Computed values

Au₇GeBi₂ in P-4m2 by r2SCAN => cell volume (10 atoms) 210.0 Å³
Ta2Ru6AlZn3 in I4mm by PBEsol => cell volume (24 atoms) 335.8 Å³
Zr₃Np₂Si₄ in P6₃/mcm by r2SCAN => cell volume (18 atoms) 346.1 Å³
CdZnS₄C₄N₄ in I-4 by r2SCAN => cell volume (28 atoms) 562.5 Å³
TiIn₂CoO₆ in P-6m2 by LDA => cell volume 111.3 Å³, number of atoms in the cell 10, volume per atom 11.13 Å³
Sr2GaTaO6 in I4/m by r²SCAN+rVV10 => cell volume (20 atoms) 243.2 Å³
Mo₂AlTlO₈ in P-3m1 by PET-MAD-S 1.6 (machine-learned potential) => cell volume (12 atoms) 197.3 Å³
Al₃Ga₄P₄As₃ in Imm2 by PET-OMat-S (machine-learned potential) => cell volume 617.2 Å³, number of formula units Z 2
ScTlSnBr6 in P312 by r²SCAN+rVV10 => cell volume 313.3 Å³, number of formula units Z 1, volume per atom 34.81 Å³
KRbVF6 in F-43m by PBEsol => cell volume 729.1 Å³, number of formula units Z 4
AlB₇P₈ in Imm2 by GFN1-xTB (tight binding) => cell volume 527.7 Å³, number of atoms in the cell 32
Bi₂AgRbBr₈ in P-1 by r²SCAN+rVV10 => cell volume 415.2 Å³, number of formula units Z 1
Ga4Si3O12 in I-42d by r2SCAN => cell volume (Z = 4) 767.6 Å³
Pt₆TiMg in P4/mmm by r²SCAN-L => cell volume (Z = 1) 123.1 Å³, volume per atom 15.39 Å³
Au₂Nb in P6/mmm by r2SCAN => cell volume (Z = 1) 51.64 Å³
AsBrCl4 in P-43m by rev-vdW-DF2 => cell volume (Z = 1) 205.2 Å³, volume per atom 34.20 Å³
TaW3C2N2 in Cm by r2SCAN => cell volume 167.7 Å³, number of formula units Z 2, volume per atom 10.48 Å³
Ti₂SrBaO₆ in Imm2 by rigid-ion Morse (force field) (remark: doubtful) => cell volume 249.2 Å³, number of atoms in the cell 20
Sb₁₄B₁₉N₁₉Te₁₄S₇ in P3 by r²SCAN+rVV10 => cell volume (Z = 1) 1442 Å³
InScYN₃ in Imm2 by MS2 => cell volume 154.7 Å³, number of atoms in the cell 12, volume per atom 12.89 Å³
AuRb₃Cl₂ in Immm by HSE06 => cell volume 475.3 Å³, number of formula units Z 2
TiRuHfN₃ in Imm2 by SevenNet-0 (machine-learned potential) => cell volume 131.1 Å³, number of atoms in the cell 12, volume per atom 10.93 Å³
GaZnPdRh in F-43m by r2SCAN => cell volume 219.4 Å³, number of formula units Z 4
VCoSi in F-43m by HSE06 => cell volume (Z = 4) 153.1 Å³